DFT results

Crystal  Symmetry  Functional  Result
half-Heusler NbIrGe  F-43m  r2SCAN shifted to the HSE06 gap  α at 589 nm (direct transitions only) 4.9 per μm; η_max of an ideal 0.5 μm thick solar cell (direct transitions only) 13.7 %
Sr4SiP4  P-43n  r2SCAN+rVV10 shifted to the HSE06 gap  α at 589 nm (direct transitions only) 1.7 per μm; η_max of an ideal 0.5 μm thick solar cell (direct transitions only) 20.4 %
half-Heusler HfCoBi  F-43m  r2SCAN shifted to the HSE06 gap  α at 589 nm (direct transitions only) 12 per μm; η_max of an ideal 0.5 μm thick solar cell (direct transitions only) 13.3 %
MnNbF6  Fm-3m  r2SCAN+U shifted to the HSE06 gap  α at 589 nm (direct transitions only) 0.00 per μm; η_max of an ideal 0.5 μm thick solar cell (direct transitions only) 0.5 %
Fr3BiF7  Cm  r2SCAN shifted to the HSE06 gap  α at 589 nm (direct transitions only) 0.00 per μm
Cs2AgSbI6  Fm-3m  r2SCAN+rVV10 shifted to the HSE06 gap  α at 589 nm (direct transitions only) 23 per μm; η_max of an ideal 0.5 μm thick solar cell (direct transitions only) 7.0 %
RbLiBiF6  P-31c  r2SCAN shifted to the HSE06 gap  α at 589 nm (direct transitions only) 0.00 per μm